With r²SCAN, we obtain for Ti2RuCu (P4/mmm) a resistivity times mean free path along worst axis of 9.89 ×10⁻¹⁶ Ω m².

With r²SCAN, we obtain for Zr$_{2}$PdPt (Pmn2$_{1}$) a resistivity times mean free path along worst axis of 23.5 ×10⁻¹⁶ Ω m².

With r²SCAN, we obtain for CrCo4Ni (P4/mmm) a resistivity times mean free path along worst axis of 9.81 ×10⁻¹⁶ Ω m² and a spin polarisation of current of 4 %.

With r²SCAN, we obtain for TiNbGaAl (Pmmm) a resistivity times mean free path along worst axis of 11.7 ×10⁻¹⁶ Ω m².

With r²SCAN, we obtain for HoPtGa (Pnma) a resistivity times mean free path along worst axis of 22.9 ×10⁻¹⁶ Ω m².

Calculations on Mn$_{3}$RhPt$_{4}$ (Cmmm) with r²SCAN yield a resistivity times mean free path along worst axis of 15.2 ×10⁻¹⁶ Ω m² and a spin polarisation of current of 13 %.

With r²SCAN, we obtain for Sr2AuIn7 (P-4m2) a resistivity times mean free path along worst axis of 68.8 ×10⁻¹⁶ Ω m².

With r²SCAN, we obtain for Zr$_{3}$Fe$_{2}$ (P4/mmm) a resistivity times mean free path along worst axis of 72.7 ×10⁻¹⁶ Ω m².

Calculations on Pt$_{3}$Cu$_{2}$ (P-3m1) with r²SCAN yield a resistivity times mean free path along worst axis of 10.0 ×10⁻¹⁶ Ω m².

With r²SCAN, we obtain for Sc4Pt2CuZn (R-3m) a resistivity times mean free path along worst axis of 12.3 ×10⁻¹⁶ Ω m².

With r²SCAN, we obtain for Sc$_{2}$V$_{4}$Ge$_{3}$C$_{3}$ (C2/c) a resistivity times mean free path along worst axis of 42.9 ×10⁻¹⁶ Ω m².

Calculations on Ca$_{2}$AgZn$_{3}$Ge$_{4}$ (P-4m2) with r²SCAN yield a resistivity times mean free path along worst axis of 58.7 ×10⁻¹⁶ Ω m².

Calculations on SrRhPdSb2 (P4/nmm) with r²SCAN yield a resistivity times mean free path along worst axis of 30.2 ×10⁻¹⁶ Ω m².

With r2SCAN+rVV10, we obtain for Cs$_{2}$SnAs (Pbcm) a resistivity times mean free path along worst axis of 584 ×10⁻¹⁶ Ω m².

With r²SCAN, we obtain for YNi$_{5}$Al$_{7}$ (Imm2) a resistivity times mean free path along worst axis of 37.9 ×10⁻¹⁶ Ω m².

Calculations on Ba$_{2}$PtSn (P2$_{1}$/m) with r²SCAN yield a resistivity times mean free path along worst axis of 886 ×10⁻¹⁶ Ω m².

Calculations on YSc$_{2}$Pt (Immm) with r²SCAN yield a resistivity times mean free path along worst axis of 13.4 ×10⁻¹⁶ Ω m².

Calculations on YMo$_{2}$Si$_{2}$C (P4/mmm) with r²SCAN yield a resistivity times mean free path along worst axis of 15.6 ×10⁻¹⁶ Ω m².

With r²SCAN, we obtain for Mg$_{6}$AlSn (P4/mmm) a resistivity times mean free path along worst axis of 11.5 ×10⁻¹⁶ Ω m².

With r²SCAN, we obtain for ScZrNiCu (Amm2) a resistivity times mean free path along worst axis of 19.1 ×10⁻¹⁶ Ω m².

Calculations on YPd$_{4}$Sn$_{6}$ (I-42m) with r²SCAN yield a resistivity times mean free path along worst axis of 31.4 ×10⁻¹⁶ Ω m².

With r²SCAN, we obtain for CrFe3B2 (Fmm2) a resistivity times mean free path along worst axis of 17.6 ×10⁻¹⁶ Ω m² and a spin polarisation of current of -20 %.

With r²SCAN, we obtain for Ca$_{4}$PdAu$_{3}$ (Pmm2) a resistivity times mean free path along worst axis of 29.0 ×10⁻¹⁶ Ω m².

Calculations on Sc$_{2}$Se (Cmcm) with r²SCAN yield a resistivity times mean free path along worst axis of 43.9 ×10⁻¹⁶ Ω m².